Calculated properties

PBEsol, harmonic gives rocksalt thorium monoselenide a minimum PBEsol ω$_{opt}$ at Γ (< 0 if imaginary) of 197 cm⁻¹, a highest Γ-point phonon frequency without LO-TO splitting (PBEsol) of 197 cm⁻¹, a lowest cell-doubling zone-boundary phonon frequency from PBEsol (imaginary frequencies given as negative) of 27 cm⁻¹, a most negative imaginary-mode wavenumber calculated with the PBEsol functional (0 if none) of 0 cm⁻¹, a highest phonon frequency calculated with PBEsol of 200 cm⁻¹ and a centroid of the PBEsol phonon density of states of 132 cm⁻¹.